DFT results

Q: What does r2SCAN give for Ba4Os6O18Cl (I23)?
A: The density of states at the Fermi level is 0.20 per eV per atom.

Task: estimate the r2SCAN result for Ag2PdBa3 (Pnma).
Answer: density of states at the Fermi level 0.45 per eV per atom

Task: estimate the r2SCAN result for Fe4TaTi (F-43m).
Answer: density of states at the Fermi level 0.66 per eV per atom

Q: What does r2SCAN give for In2PdTi (Cmcm)?
A: The density of states at the Fermi level is 0.36 per eV per atom.

Q: What does r2SCAN give for CaCuSn (Imm2)?
A: The density of states at the Fermi level is 0.34 per eV per atom.

Task: estimate the r2SCAN result for AlGaTa4B2 (P-6m2).
Answer: density of states at the Fermi level 0.21 per eV per atom

Task: estimate the r2SCAN result for Ti3BTe (P21/m).
Answer: density of states at the Fermi level 0.65 per eV per atom

Task: estimate the r2SCAN result for Pt8Ni2Mn (C2/m).
Answer: density of states at the Fermi level 0.80 per eV per atom

Task: estimate the r2SCAN result for TiMn2P12 (C2/c).
Answer: density of states at the Fermi level 0.12 per eV per atom

Task: estimate the r2SCAN result for YYb2SbO6 (P21/c).
Answer: density of states at the Fermi level 0.23 per eV per atom

Q: What does r2SCAN give for MoSc2Ge2 (P4/mbm)?
A: The density of states at the Fermi level is 0.37 per eV per atom.

Q: What does r2SCAN give for Nb2CoSrN4 (Cmcm)?
A: The density of states at the Fermi level is 0.11 per eV per atom.

Task: estimate the r2SCAN+U result for Mn3OF5 (Cmmm).
Answer: density of states at the Fermi level 0.056 per eV per atom

Q: What does r2SCAN give for Sc5NiGa2 (Pbam)?
A: The density of states at the Fermi level is 0.69 per eV per atom.

Task: estimate the r2SCAN result for In6Rh5La7Ge3 (P-6).
Answer: density of states at the Fermi level 0.73 per eV per atom

Q: What does r2SCAN give for Al5Ag5La2 (Pmmm)?
A: The density of states at the Fermi level is 0.32 per eV per atom.